Calculated properties

- Ga3NiPd2Sc3 (space group P-62m, No. 189): r2SCAN energy above the convex hull 0.0 meV atom⁻¹, cohesive energy (E_coh) 4.54 eV atom⁻¹, total density of states (TDOS) at EF 0.87 per eV per atom, bare Sommerfeld coefficient 18.54 mJ/(mol K²), density ρ 6.86 g/cm^3
- IrMg2Pd (space group Fm-3m, No. 225): r2SCAN energy above the convex hull 39 meV atom⁻¹, cohesive energy (E_coh) 4.19 eV atom⁻¹, total density of states (TDOS) at EF 0.35 per eV per atom, bare Sommerfeld coefficient 3.32 mJ/(mol K²), density ρ 9.56 g/cm^3, formation energy with SOC -0.506 eV atom⁻¹
- MgRuSn (space group Fdd2, No. 43): r2SCAN energy above the convex hull 41 meV atom⁻¹, cohesive energy (E_coh) 3.93 eV atom⁻¹, total density of states (TDOS) at EF 0.015 per eV per atom, bare Sommerfeld coefficient 0.12 mJ/(mol K²), density ρ 7.95 g/cm^3, formation energy with SOC -0.172 eV atom⁻¹
- BiCuIn4Se8 (space group R3m): r2SCAN+rVV10 energy above the convex hull 32 meV atom⁻¹, cohesive energy (E_coh) 3.34 eV atom⁻¹, total density of states (TDOS) at EF 0.03 per eV per atom, bare Sommerfeld coefficient 0.8 mJ/(mol K²), density ρ 6.21 g/cm^3, formation energy with SOC -0.541 eV atom⁻¹